Computed values

r2SCAN+rVV10 gives PbTl2OF2 (P4/nmm) a volume of the conventional unit cell of 252.0 Å³, a number of formula units Z of 2 and a volume per atom of 21.00 Å³.
PBE+D3(BJ) predicts that SnZnO2 (P21/m) has a cell volume (8 atoms) of 120.4 Å³ and a volume per atom of 15.05 Å³.
DFT-PBE gives TiCoGeSi3 (C2) a volume of the conventional unit cell (12 atoms) of 163.5 Å³.
PET-OMat-S (machine-learned potential) predicts that Rh2Cu2WTi (Imm2) has a cell volume of 170.0 Å³ and a number of formula units Z of 2.
r2SCAN+rVV10 gives Cu2Tl2GeSe4 (Fmm2) a volume of the conventional unit cell of 840.2 Å³ and a number of formula units Z of 4.
DFT-r2SCAN predicts that Zr2YbF11 (Ibam) has a cell volume V (Z = 4) of 801.4 Å³.
DFT-r2SCAN predicts that MoN (P63/mmc) has a unit cell volume of 79.90 Å³ and a number of formula units Z of 4.
DFT-r2SCAN predicts that Hf31PdO64 (Cmm2) has a unit cell volume (Z = 2) of 2141 Å³.
DFT-r2SCAN predicts that Ga2Al2PAs3 (Pmm2) has a cell volume of 177.4 Å³ and a number of atoms in the cell of 8.
DFT-r2SCAN predicts that HfWNbC3 (I4mm) has a cell volume of 135.4 Å³ and a number of formula units Z of 2.
r2SCAN+rVV10 predicts that ZrMgSe3 (P21/m) has a volume of the conventional unit cell of 1910 Å³, a number of formula units Z of 16 and a volume per atom of 23.87 Å³.
DFT-PBEsol predicts that Ge5STe4 (R-3m) has a unit cell volume (hexagonal axes) of 728.0 Å³ and a number of formula units Z of 3.
PET-OMat-S (machine-learned potential) gives RbKCa2F6 (Fm-3m) a unit cell volume of 728.3 Å³, a number of formula units Z of 4 and a volume per atom of 18.21 Å³.
DFT (LDA) gives NiTiSi2 (Pmn21) a cell volume (8 atoms) of 98.63 Å³ and a volume per atom of 12.33 Å³.
PET-OMAD-S (machine-learned potential) predicts that Sc4AsTe4 (I4/m) has a unit-cell volume (Z = 2) of 461.9 Å³.
SevenNet-l3i5 (machine-learned potential) predicts that CuAgF2 (P4/mmm) has a unit-cell volume of 56.88 Å³ and a number of atoms in the cell of 4.